Simulation summary

[PBEsol + spin-orbit coupling] hexagonal Ba1 S3 Ta1 in P63/mmc: bulk resistivity at room temperature = 110.0 uOhm cm
[DFT (PBEsol)] fcc copper, -2% uniaxial strain along [001]: bulk resistivity at room temperature = 1.6 uOhm cm [observed: unstrained Cu (fcc, Fm-3m): resistivity 1.724 μΩ cm]
[DFT (PBEsol)] C15 PuIr2: bulk resistivity at room temperature = 140.0 uOhm cm
[DFT (r2SCAN)] BaCuSn2 in Cmcm: bulk resistivity at room temperature = 32.0 uOhm cm
[DFT (r2SCAN)] Mo2W5 in R-3m: bulk resistivity at room temperature = 5.8 uOhm cm
[DFT (r2SCAN)] cubic B1 Mg1 Rh3 in Pm-3m: bulk resistivity at room temperature = 21.0 uOhm cm
[DFT (r2SCAN)] fcc thorium: bulk resistivity at room temperature = 13.0 uOhm cm [observed: resistivity 15.2 μΩ cm (293 K)]
[DFT (r2SCAN)] orthorhombic Ni4 Si1 Y1 in Cmmm: bulk resistivity at room temperature = 15.0 uOhm cm
[DFT (r2SCAN)] tetragonal Cu1 Nb1 Si2 in P4/nmm: bulk resistivity at room temperature = 27.0 uOhm cm
[DFT (PBEsol)] MgLa2 in C2/c: bulk resistivity at room temperature = 119.9 uOhm cm
[DFT (PBEsol)] SrScRu2Ge2 in P4mm: bulk resistivity at room temperature = 76.1 uOhm cm
[DFT (PBEsol)] orthorhombic ordered Al0.5Ga0.5Pd in Cmcm: bulk resistivity at room temperature = 15.8 uOhm cm